DFT results

| Compound | Symmetry | Functional | Result | lab value |
|---|---|---|---|---|
| FePd$_4$Au$_3$ | P4/mmm | DFT (r2SCAN) | ΔE$_{hull}$ 10 meV/atom; atomization energy per atom 4.05 eV atom⁻¹; total density of states (TDOS) at E$_F$ 0.48 per eV per atom; bare Sommerfeld coefficient 9.04 mJ/(mol K²); density 14.24 g/cm3; E$_{form}$ (SOC) -0.134 eV atom⁻¹ | - |
| SrIrPdIn$_2$ | P4/nmm | DFT (r2SCAN) | ΔE$_{hull}$ 39 meV/atom; atomization energy per atom 4.09 eV atom⁻¹; total density of states (TDOS) at E$_F$ 0.49 per eV per atom; bare Sommerfeld coefficient 5.80 mJ/(mol K²); density 8.92 g/cm3; E$_{form}$ (SOC) -0.519 eV atom⁻¹ | - |
| ScHf2CuAu2Zn3 | Amm2 | DFT (r2SCAN) | ΔE$_{hull}$ 20 meV/atom; atomization energy per atom 4.00 eV atom⁻¹; total density of states (TDOS) at E$_F$ 0.55 per eV per atom; bare Sommerfeld coefficient 11.70 mJ/(mol K²); density 11.35 g/cm3; E$_{form}$ (SOC) -0.480 eV atom⁻¹ | - |
| FePd$_3$ | I4/mmm | DFT (r2SCAN) | ΔE$_{hull}$ 6 meV/atom; atomization energy per atom 4.39 eV atom⁻¹; total density of states (TDOS) at E$_F$ 0.46 per eV per atom; bare Sommerfeld coefficient 4.36 mJ/(mol K²); density 10.83 g/cm3 | FePd3 (Pm-3m): Sommerfeld coefficient 32.68 mJ/(mol K²) (atomically ordered alloy) |